## rutile SnO2 (P42/mnm), N on O's site next to N on O's site
HSE06 hybrid DFT results
binding energy of the complex for (N_O-N_O) (q = +3) from N_O (q = 0) + N_O (q = +3) (energy cost of separating the pair): 3.44 eV
binding energy of the complex for (N_O-N_O) (q = +2) from N_O (q = 0) + N_O (q = +2) (energy cost of separating the pair): 2.57 eV
binding energy of the complex for (N_O-N_O) (q = 0) from N_O (q = 0) + N_O (q = 0) (energy cost of separating the pair): -0.01 eV
binding energy of the complex for (N_O-N_O) (q = -1) from N_O (q = -1) + N_O (q = 0) (energy cost of separating the pair): 0.07 eV
binding energy of the complex for (N_O-N_O) (q = -2) from N_O (q = -1) + N_O (q = -1) (energy cost of separating the pair): -0.25 eV

## baddeleyite-type hafnium oxide, carbon–silicon defect pair (C_O–Si_Hf)
PBE0 results
binding energy of the complex for (C_O-Si_Hf) (q = +4) from C_O (q = +4) + Si_Hf (q = 0) (energy cost of separating the pair): 2.98 eV
binding energy of the complex for (C_O-Si_Hf) (q = +3) from C_O (q = +3) + Si_Hf (q = 0) (energy cost of separating the pair): 3.04 eV
binding energy of the complex for (C_O-Si_Hf) (q = +2) from C_O (q = +2) + Si_Hf (q = 0) (energy cost of separating the pair): 3.32 eV
binding energy of the complex for (C_O-Si_Hf) (q = -2) from C_O (q = -2) + Si_Hf (q = 0) (energy cost of separating the pair): 1.34 eV

## sinoite (disilicon dinitride oxide), oxygen divacancy (V_O–V_O)
HSE06 hybrid DFT results
remark: v_O–v_O(+4) may not be converged
binding energy of the complex for p-type limit, E_F = E_v (energy cost of separating the pair): -1.82 eV

## beta-silicon nitride, phosphorus–titanium defect pair (P_Si–Ti_Si)
HSE06 hybrid DFT results
binding energy of the complex for p-type limit, E_F = E_v (energy cost of separating the pair): 0.18 eV
binding energy of the complex for E_F = E_v + E_g/2 (energy cost of separating the pair): 0.22 eV
binding energy of the complex for neutral defects (energy cost of separating the pair): 2.07 eV

## BN (F-43m), S on N's site next to a vacancy of B
HSE06 hybrid DFT results
binding energy of the complex for (S_N-V_B) (q = +1) from S_N (q = +1) + V_B (q = 0) (energy cost of separating the pair): 2.44 eV
binding energy of the complex for (S_N-V_B) (q = -1) from S_N (q = +1) + V_B (q = -2) (energy cost of separating the pair): 4.22 eV

## alpha-SnO (P4/nmm), In on Sn's site next to a vacancy of O
HSE06 hybrid DFT results
binding energy of the complex for p-type limit, E_F = E_v (energy cost of separating the pair): 0.59 eV
binding energy of the complex for E_F = E_v + E_g/2 (energy cost of separating the pair): 0.53 eV
binding energy of the complex for n-type limit, E_F = E_c (energy cost of separating the pair): 0.09 eV
binding energy of the complex for neutral defects (energy cost of separating the pair): 0.57 eV

## diamond cubic silicon (Fd-3m, No. 227), aluminum–nitrogen defect pair (Al_Si–N_Si)
HSE06 hybrid DFT results
binding energy of the complex for (Al_Si-N_Si) (q = 0) from Al_Si (q = -1) + N_Si (q = +1) (energy cost of separating the pair): 1.60 eV
binding energy of the complex for (Al_Si-N_Si) (q = -1) from Al_Si (q = -1) + N_Si (q = 0) (energy cost of separating the pair): 0.99 eV

## β-Ga2O3 (C2/m), Hf on Ga's site next to Li on Ga's site
r2SCAN meta-GGA results
binding energy of the complex for (Hf_Ga-Li_Ga) (q = +2) from Hf_Ga (q = +1) + Li_Ga (q = +1) (energy cost of separating the pair): -0.19 eV
binding energy of the complex for (Hf_Ga-Li_Ga) (q = +1) from Hf_Ga (q = +1) + Li_Ga (q = 0) (energy cost of separating the pair): 0.16 eV
binding energy of the complex for (Hf_Ga-Li_Ga) (q = 0) from Hf_Ga (q = +1) + Li_Ga (q = -1) (energy cost of separating the pair): 0.76 eV
binding energy of the complex for (Hf_Ga-Li_Ga) (q = -1) from Hf_Ga (q = +1) + Li_Ga (q = -2) (energy cost of separating the pair): 1.17 eV